Simulation summary

Q: What does r2SCAN+rVV10 give for R3m InSe(0001) on Pnma SrCaSn(100)?
A: The work of interfacial separation is 0.525 J/m2, the d_min (film–substrate) is 3.09 angstrom and the interface dipole is 1.89 eV.

Task: estimate the r2SCAN+rVV10 result for P21/c Co2Al9(001) on P-6m2 WN(10-10).
Answer: work of interfacial separation 2.26 J/m2, d_min (film–substrate) 1.97 angstrom and ΔΦ (Co2Al9 relative to WN) -0.66 eV